Calculated properties

Task: estimate the r²SCAN+SOC result for p-type conduction in α-PbO2-type germanium oxide [#60].
Answer: highest power factor over relaxation time (300 K) 18 ×10¹⁰ W/(m K² s), highest power factor over relaxation time (600 K) 46 ×10¹⁰ W/(m K² s) and highest power factor over relaxation time (900 K) 57 ×10¹⁰ W/(m K² s)